First-principles data

triclinic Zr$_8$GaBi$_{15}$O$_{40}$ in P1, no. 1; r2SCANh; conventional cell volume 850.6 Å³; number of formula units Z 1; volume per atom 13.29 Å³
tetragonal Bi$_2$W in I4/mcm, no. 140; r²SCAN; conventional cell volume 287.4 Å³; number of atoms in the cell 12
DyCuW2O8 in P-1; r²SCAN; conventional cell volume (Z = 1) 154.0 Å³; volume per atom 12.83 Å³
LaIn3S6 in P21/m; r2SCAN+rVV10; conventional cell volume (Z = 2) 446.0 Å³; volume per atom 22.30 Å³
triclinic MoAu$_4$Te$_4$ in P1, no. 1; r2SCAN+rVV10; conventional cell volume (Z = 8) 1709 Å³
tetragonal GaAuO$_2$ in P4mm, no. 99; rev-vdW-DF2; conventional cell volume (4 atoms) 52.96 Å³; volume per atom 13.24 Å³
SrThV2O8 in I-4m2; r²SCAN; conventional cell volume 356.4 Å³; number of formula units Z 2; volume per atom 14.85 Å³
tetragonal CoMnS$_2$ in P-4m2, no. 115; DFT-LDA; conventional cell volume 61.40 Å³; number of formula units Z 1